DFT results

- BiSbSe3 [Pnma]: a photovoltaic cell's simulation (drift-diffusion, with HSE06's gap and AMSET on r²SCAN's bands) photovoltaic efficiency η in sunlight 5.71 %, fill factor under solar illumination 59 %, I_sc per watt of incident sunlight 350 mA/W, PV cell open circuit voltage under solar irradiation 0.28 V
- ZnAl2SnAs4 [I-42m], light: sun, lifetime: 1, gap: HSE06, bands: hse06: a photovoltaic cell's simulation (drift-diffusion, with HSE06's gap and carriers and r²SCAN's spectrum) photovoltaic efficiency η in sunlight 18.6 %, PV cell open circuit voltage under solar irradiation 0.87 V, I_sc per watt of incident sunlight 268 mA/W, fill factor under solar illumination 80 %